First-principles data

We ran HSE06@PBE on zinc-blende ZnS [F-43m] (-1.2% biaxial strain in the (001) plane) and found that its calculated band gap is 3.43 eV. When unstrained ZnS (zinc blende, F-43m) is measured, the band gap is 3.68 eV (direct, bulk).
When Y₃NiGa₃Si₂ [P-62m] is calculated with r²SCAN, the enthalpy of formation is -0.73 eV/atom.
We ran PBEsol on LiSn [P4/mmm] and found that its Allen–Dynes logarithmic average frequency is 11.6 meV, its clean-limit London penetration depth is 28 nm, its ξ_0 (clean limit) is 817 nm, its relative width of the superconducting gap distribution on the Fermi surface is 29 % and its λ⟨ω²⟩ is 151 meV².
We ran PBE on EuMnSi [Pnma] and found that its mass density is 6.84 g cm⁻³, its signed distance to the hull of all other phases (positive above) is 124 meV per atom, its cohesive energy per atom is 3.79 eV/atom and its DOS at the Fermi level is 0.81 per eV per atom.